tetragonal LaVO4 in P4/nbm, no. 125, evaluated at temperature T = 300 K by r2SCAN => κ_lat 6.2 W/(m·K), lattice contribution to thermal conductivity in the isotopically pure limit 6.2 W/(m·K), κ_lat (grain size 100 nm) 4.7 W/(m·K), lattice thermal diffusivity 2.6 mm²/s, ρc_v 2.35 MJ/(m³ K), anharmonic phonon linewidth as a percentage of phonon frequency (weighted by heat capacity) 2.3
LiReCl6 in C2/m by r2SCAN+rVV10 => calculated band-gap energy 0.1 eV
orthorhombic CoNi in Pmma, no. 51 by r2SCAN => d(log moment)/d(log volume) 0.45, K 224 GPa
monoclinic C4H8Cl2CoO2 in C2/c, no. 15 by r2SCAN+rVV10 => centroid of the Co-projected phonon DOS 172 cm^-1, centroid of the H-projected phonon DOS 1721 cm^-1, centroid of the C-projected phonon DOS 840 cm^-1, centroid of the O-projected phonon DOS 569 cm^-1, centroid of the Cl-projected phonon DOS 167 cm^-1